Simulation summary

We ran r2SCAN+rVV10 on orthorhombic KGe5P7 [Pmc2_1, No. 26] and found that its magnetic moment is 0.00 μB/formula unit. We ran r2SCAN on monoclinic KLiMnN2 [C2/m, No. 12] and found that its total magnetic moment per formula unit is 0.00 μB. When monoclinic NaCa2Fe2N3 [Cc, No. 9] is calculated with HSE06, the total magnetic moment is 0.00 μB per formula unit. We ran r2SCAN on KHf2Ta3N6 [P-6m2] and found that its total magnetic moment is 0.00 μB/formula unit. When copper molybdate-III is calculated with PBEsol (remark: not the ground state; doubtful: two programs disagree under PBEsol), the magnetic moment is 0.89 μB per formula unit. We ran PBEsol on hexagonal Y6FeBi2 [P-62m, No. 189] and found that its magnetic moment is 0.44 μB/formula unit. When TiTaO4 [P2/c] is calculated with PBEsol+SOC, the total magnetic moment is 1.01 μB/formula unit. When cubic Cs2HgFeF6 [Fm-3m, No. 225] is calculated with r2SCAN+U, the magnetic moment per formula unit is 4.0 μB. When trigonal Co3Pd2Pt3 [P3m1, No. 156] is calculated with AM05 (remark: another spin order may be lower), the magnetic moment is 7.43 μB per formula unit. When orthorhombic Ra2Rh5B4 [Fmmm, No. 69] is calculated with r2SCAN, the net moment per formula unit is 0.00 μB. When triclinic Ca2FeRhO6 [P-1, No. 2] is calculated with r2SCAN+U, the magnetic moment is 2.0 μB per formula unit. When tetragonal SrCrN2 [I-42d, No. 122] is calculated with r2SCAN, the magnetic moment is 2.0 μB per formula unit. We ran HSE06 on tetragonal MgNi2O3 [P4/mmm, No. 123] and found that its total magnetic moment is 0.00 μB per formula unit. We ran r2SCAN on cubic ThCu2In [Fm-3m, No. 225] and found that its magnetic moment per formula unit is 0.00 μB. We ran r2SCAN on AlTi6N4 [P63/mmc] and found that its magnetic moment per formula unit is 0.00 μB. We ran PBE+U on NaLaCo2F8 [I422] (remark: another spin order may be lower) and found that its total spin moment per formula unit is 6.0 μB.